1. Ca2Au3Sb in Fmmm: r²SCAN σ<sub>abs</sub>/V for a small spherical nanoparticle in water at λ = 400–700 nm 22 μm²/μm³, σ<sub>abs</sub>/V for a small spherical nanoparticle in water at λ = 700–1350 nm 4.4 μm²/μm³
2. LaRhGa2Si in Imm2: r²SCAN σ<sub>abs</sub>/V for a small spherical nanoparticle in water at λ = 400–700 nm 15 μm²/μm³, σ<sub>abs</sub>/V for a small spherical nanoparticle in water at λ = 700–1350 nm 5.5 μm²/μm³
3. FePd6Te in P4/mmm: r²SCAN σ<sub>abs</sub>/V for a small spherical nanoparticle in water at λ = 400–700 nm 14 μm²/μm³, σ<sub>abs</sub>/V for a small spherical nanoparticle in water at λ = 700–1350 nm 3.6 μm²/μm³
4. orthorhombic PdPtCu<sub>4</sub> in Cmcm, No. 63: r²SCAN σ<sub>abs</sub>/V for a small spherical nanoparticle in water at λ = 400–700 nm 19 μm²/μm³, σ<sub>abs</sub>/V for a small spherical nanoparticle in water at λ = 700–1350 nm 4.6 μm²/μm³